According to DFT (r2SCAN), the tetragonal AgInS$_{2}$ (211) surface has a specific surface energy of 0.55 J/m^2.